Computed values

YSAG (Al3O12Sc2Y3); DFT-r2SCAN; rms displacement along one axis at 298 K (Y): 0.064 Å; rms displacement along one axis at 298 K (Sc): 0.061 Å; rms displacement along one axis at 298 K (Al): 0.060 Å; rms displacement along one axis at 298 K (O): 0.071 Å
monoclinic NaO12Sb3Sr4 [#14]; DFT-r2SCAN; rms displacement along one axis at 298 K (Na): 0.081 Å; rms displacement along one axis at 298 K (Sr): 0.088 Å; rms displacement along one axis at 298 K (Sb): 0.057 Å; rms displacement along one axis at 298 K (O): 0.091 Å
tetragonal CaCuMg30O32 [#123]; DFT-r2SCAN; rms displacement along one axis at 298 K (Ca): 0.057 Å; rms displacement along one axis at 298 K (Cu): 0.064 Å; rms displacement along one axis at 298 K (Mg): 0.064 Å; rms displacement along one axis at 298 K (O): 0.064 Å
trigonal GaO6ScTe [#163]; DFT-r2SCAN; rms displacement along one axis at 298 K (Sc): 0.065 Å; rms displacement along one axis at 298 K (Ga): 0.063 Å; rms displacement along one axis at 298 K (Te): 0.051 Å; rms displacement along one axis at 298 K (O): 0.070 Å
Ag2FeSnSe4 [Pmn21]; r2SCAN+rVV10; rms displacement along one axis at 298 K (Ag): 0.194 Å; rms displacement along one axis at 298 K (Fe): 0.136 Å; rms displacement along one axis at 298 K (Sn): 0.126 Å; rms displacement along one axis at 298 K (Se): 0.141 Å
triclinic CO7SiY2 [#2]; DFT-r2SCAN; rms displacement along one axis at 298 K (Y): 0.068 Å; rms displacement along one axis at 298 K (Si): 0.060 Å; rms displacement along one axis at 298 K (C): 0.070 Å; rms displacement along one axis at 298 K (O): 0.083 Å
BaSrBi2O6 [P21]; DFT-r2SCAN; rms displacement along one axis at 298 K (Ba): 0.100 Å; rms displacement along one axis at 298 K (Sr): 0.097 Å; rms displacement along one axis at 298 K (Bi): 0.072 Å; rms displacement along one axis at 298 K (O): 0.114 Å
orthorhombic Ba2CaF6 [#71]; DFT-r2SCAN; rms displacement along one axis at 298 K (Ba): 0.089 Å; rms displacement along one axis at 298 K (Ca): 0.101 Å; rms displacement along one axis at 298 K (F): 0.116 Å
orthorhombic O3Rb2Ti [#64]; DFT-r2SCAN; rms displacement along one axis at 298 K (Rb): 0.136 Å; rms displacement along one axis at 298 K (Ti): 0.096 Å; rms displacement along one axis at 298 K (O): 0.135 Å
CuTa2O6 [P-1]; DFT-r2SCAN; rms displacement along one axis at 298 K (Cu): 0.090 Å; rms displacement along one axis at 298 K (Ta): 0.061 Å; rms displacement along one axis at 298 K (O): 0.086 Å
monoclinic CCl2N2Sr2 [#12]; DFT-r2SCAN; rms displacement along one axis at 298 K (Sr): 0.104 Å; rms displacement along one axis at 298 K (C): 0.099 Å; rms displacement along one axis at 298 K (N): 0.110 Å; rms displacement along one axis at 298 K (Cl): 0.121 Å
monoclinic C7Y4 [#14]; DFT-r2SCAN; rms displacement along one axis at 298 K (Y): 0.071 Å; rms displacement along one axis at 298 K (C): 0.079 Å
monoclinic Ag2Ba2CaS4 [#12]; r2SCAN+rVV10; rms displacement along one axis at 298 K (Ag): 0.136 Å; rms displacement along one axis at 298 K (Ba): 0.099 Å; rms displacement along one axis at 298 K (Ca): 0.100 Å; rms displacement along one axis at 298 K (S): 0.099 Å
MnIn(BO3)2 [P-1]; r2SCAN+U; rms displacement along one axis at 298 K (Mn): 0.062 Å; rms displacement along one axis at 298 K (In): 0.064 Å; rms displacement along one axis at 298 K (B): 0.068 Å; rms displacement along one axis at 298 K (O): 0.076 Å
tetragonal AgBi2O4 [#130]; DFT-r2SCAN; rms displacement along one axis at 298 K (Ag): 0.098 Å; rms displacement along one axis at 298 K (Bi): 0.108 Å; rms displacement along one axis at 298 K (O): 0.117 Å
tetragonal CaRbSb [#129]; r2SCAN+rVV10; rms displacement along one axis at 298 K (Rb): 0.185 Å; rms displacement along one axis at 298 K (Ca): 0.124 Å; rms displacement along one axis at 298 K (Sb): 0.124 Å
rhombohedral Co2NiV [#166]; DFT-r2SCAN; rms displacement along one axis at 298 K (V): 0.063 Å; rms displacement along one axis at 298 K (Co): 0.060 Å; rms displacement along one axis at 298 K (Ni): 0.064 Å
monoclinic BiLi4O6Rh [#5]; DFT-r2SCAN; rms displacement along one axis at 298 K (Li): 0.137 Å; rms displacement along one axis at 298 K (Bi): 0.066 Å; rms displacement along one axis at 298 K (Rh): 0.063 Å; rms displacement along one axis at 298 K (O): 0.086 Å
defect chalcopyrite CdAl2S4 [I-4]; DFT-r2SCAN; rms displacement along one axis at 298 K (Cd): 0.121 Å; rms displacement along one axis at 298 K (Al): 0.099 Å; rms displacement along one axis at 298 K (S): 0.106 Å
CaMoO4 [I41/amd]; DFT-r2SCAN; rms displacement along one axis at 298 K (Ca): 0.093 Å; rms displacement along one axis at 298 K (Mo): 0.083 Å; rms displacement along one axis at 298 K (O): 0.123 Å
rhombohedral Ca3O6U [#148]; DFT-r2SCAN; rms displacement along one axis at 298 K (Ca): 0.079 Å; rms displacement along one axis at 298 K (U): 0.062 Å; rms displacement along one axis at 298 K (O): 0.089 Å
SnTa3S6 [P63/mcm]; DFT-r2SCAN; rms displacement along one axis at 298 K (Sn): 0.118 Å; rms displacement along one axis at 298 K (Ta): 0.065 Å; rms displacement along one axis at 298 K (S): 0.075 Å
trigonal AlCrCu2O4 [#164]; r2SCAN+U; rms displacement along one axis at 298 K (Cu): 0.092 Å; rms displacement along one axis at 298 K (Al): 0.060 Å; rms displacement along one axis at 298 K (Cr): 0.057 Å; rms displacement along one axis at 298 K (O): 0.065 Å
monoclinic HgI2O2Pb2 [#12]; r2SCAN+rVV10; rms displacement along one axis at 298 K (I): 0.137 Å
elpasolite CuF6K2Na; DFT-r2SCAN; rms displacement along one axis at 298 K (K): 0.130 Å; rms displacement along one axis at 298 K (Na): 0.095 Å; rms displacement along one axis at 298 K (Cu): 0.079 Å; rms displacement along one axis at 298 K (F): 0.149 Å
tetragonal ordered CdSn0.5Si0.5As2 [#82]; r2SCAN+rVV10; rms displacement along one axis at 298 K (Cd): 0.130 Å; rms displacement along one axis at 298 K (Sn): 0.102 Å; rms displacement along one axis at 298 K (Si): 0.095 Å; rms displacement along one axis at 298 K (As): 0.104 Å
tetragonal GaNi2SbTi2 [#122]; DFT-r2SCAN; rms displacement along one axis at 298 K (Ti): 0.066 Å; rms displacement along one axis at 298 K (Ni): 0.065 Å; rms displacement along one axis at 298 K (Ga): 0.070 Å; rms displacement along one axis at 298 K (Sb): 0.062 Å
cubic GaNi2O4 [#227]; r2SCAN+U; rms displacement along one axis at 298 K (Ni): 0.063 Å; rms displacement along one axis at 298 K (Ga): 0.067 Å; rms displacement along one axis at 298 K (O): 0.081 Å